DFT results

Crystal  Space group  Functional  Remark  Result
SrLuFe2O5  No. 51  PBE+U  -  magnetic moment 0.00 μB/formula unit
BaMg5Bi4  No. 164  DFT-r2SCAN  -  magnetic moment per formula unit 0.00 μB
TbTiSi  P4/nmm  DFT-r2SCAN  4f moments left out  total spin moment 0.44 μB per formula unit
PbMg3Cd4Zn8Se16  No. 115  HSEsol  -  magnetic moment per formula unit 0.00 μB
CaGeO3  R-3  DFT-HSE06  -  total magnetic moment 0.00 μB per formula unit
RbCa2Th2Ti4VO16  No. 15  DFT-r2SCAN  -  magnetic moment 0.00 μB/formula unit
zinc-blende BP  F-43m  DFT-HSE06  -  net moment 0.00 μB/formula unit
HoAu2  No. 74  DFT-PBE  4f moments left out  net magnetic moment 0.00 μB/formula unit
Y2Co3Al  No. 155  DFT-r2SCAN  -  magnetic moment 3.64 μB/formula unit
V2TaNbO8  Pm  r2SCAN+rVV10  another spin order may be lower  net magnetic moment 3.70 μB per formula unit
calcite-type InBO3  R-3c  B3LYP  -  total spin moment 0.00 μB/formula unit
CrOCl  No. 13  SCAN  -  net magnetic moment 0.00 μB/formula unit
Mg4TeSe2S  No. 115  DFT-HSE06  -  total magnetic moment 0.00 μB per formula unit
ZnP2N4  I-4  DFT-r2SCAN  -  total magnetic moment 0.00 μB per formula unit
Sr3MgGeTe2  P4/nmm  r2SCAN+rVV10  -  net magnetic moment 0.00 μB/formula unit
Be31InAsTe31  No. 8  DFT-r2SCAN  -  magnetic moment 0.00 μB/formula unit
Am6Mg7H26  No. 12  DFT-r2SCAN  -  net magnetic moment 42.00 μB/formula unit
Ni8GeSi7  No. 2  DFT-r2SCAN  -  total spin moment 0.00 μB/formula unit
RbInBr4  No. 88  r2SCAN+rVV10  -  net magnetic moment 0.00 μB/formula unit
K2RhO3  No. 193  DFT-r2SCAN  -  net moment per formula unit 0.00 μB
La5Al3Ti3O18  No. 2  DFT-r2SCAN  -  magnetic moment 0.00 μB/formula unit
K4As2Se5  Cm  DFT-r2SCAN  -  magnetic moment 0.00 μB per formula unit
HgCoC4N4Se4  I-4  WC  -  magnetic moment per formula unit 3.00 μB
La2Co4Cu5Ag  No. 12  DFT-r2SCAN  the magnetic order is undecided  net magnetic moment 5.71 μB per formula unit